DFT results

Formula & Symmetry & Theory & Remark & net magnetization [μB/atom] \\
\hline
cubic barium lead oxide & - & r2SCAN & - & 0.00 \\
Bi5Ti3Cs & P6/mmm & r2SCAN+rVV10 & - & 0.00 \\
HfMnRh2 & Fm-3m & r2SCAN & - & 1.21 \\
Rh2ZrAl & Fm-3m & r2SCAN & the magnetic order is undecided & 0.06 \\
KCu2AuF8 & C2/m & r2SCAN & - & 0.00 \\
cubic perovskite MgAgF3 & - & HSE06 & - & 0.00 \\
ThLuO3I & P4/nmm & optB86b-vdW & - & 0.00 \\
zirconium oxide sulfide & R-3m & r2SCAN+D4 & - & 0.00 \\
indium selenobromide & R3m & HSE06 & - & 0.00 \\
Ruddlesden-Popper caesium tetrachlorocadmate & - & r2SCAN+rVV10 & - & 0.00 \\
NaAg4F5 & I4/m & r2SCAN & - & 0.00 \\
palladium(II) selenite & P2_1/m & r2SCAN+rVV10 & - & 0.00 \\
PtLiO2 & C2/m & r2SCAN & - & 0.00 \\
HgAu2Cs2 & Cm & optB86b-vdW & - & 0.00 \\
Y2RuGa3 & Cmcm & r2SCAN & - & 0.00 \\
GaZnCo6 & Fm-3m & r2SCAN & - & 1.30 \\
AuGe2SbTe4 & Cmmm & r2SCAN+rVV10 & - & 0.00 \\
Ir5OsTi2B & P4/nmm & r2SCAN & - & 0.00 \\
sodium hydroselenide & P2_1/m & r2SCAN+rVV10 & - & 0.00 \\
RhBaCsH6 & F-43m & r2SCAN & - & 0.00 \\
BaP8 & P-1 & r2SCAN & - & 0.00 \\
Ti2Ca5Sb6 & Pbam & r2SCAN & - & 0.00 \\
Be2Mo & Fd-3m & r2SCAN & - & 0.00 \\
Sr2Mn3NiAs4 & C2/m & r2SCAN & - & 0.00 \\